ilmenite-type ZnMnO₃, temperature: 300; r2SCAN+U (remark: without scattering by spins); phonon thermal conductivity κ_ph in the direction where it is highest, from the Boltzmann equation with r2SCAN+U at room temperature: 12.37 W/m-K; average lattice thermal conductivity of the isotopically pure crystal at room temperature (BTE, r2SCAN+U): 11.05 W/m-K; κ_L along a at room temperature (BTE, r2SCAN+U): 12.37 W/m-K; κ_lat,b (300 K, BTE, r²SCAN+U): 12.37 W/m-K; phonon thermal conductivity in the c direction at room temperature from the BTE with r2SCAN+U force constants: 7.92 W/m-K
cubic nickel orthotitanate [Fd-3m], temperature: 300; r2SCAN+U (remark: without scattering by spins); phonon thermal conductivity κ_ph in the direction where it is highest, from the Boltzmann equation with r2SCAN+U at room temperature: 24.29 W/m-K; average lattice thermal conductivity of the isotopically pure crystal at room temperature (BTE, r2SCAN+U): 24.73 W/m-K; κ_L along a at room temperature (BTE, r2SCAN+U): 24.29 W/m-K; κ_lat,b (300 K, BTE, r²SCAN+U): 24.29 W/m-K; phonon thermal conductivity in the c direction at room temperature from the BTE with r2SCAN+U force constants: 24.29 W/m-K
monoclinic NaNi₂O₄ [P2₁/m], temperature: 300; r2SCAN+U (remark: without scattering by spins); phonon thermal conductivity κ_ph in the direction where it is highest, from the Boltzmann equation with r2SCAN+U at room temperature: 23.08 W/m-K; average lattice thermal conductivity of the isotopically pure crystal at room temperature (BTE, r2SCAN+U): 13.88 W/m-K; κ_L along a at room temperature (BTE, r2SCAN+U): 14.41 W/m-K; κ_lat,b (300 K, BTE, r²SCAN+U): 23.08 W/m-K; phonon thermal conductivity in the c direction at room temperature from the BTE with r2SCAN+U force constants: 4.02 W/m-K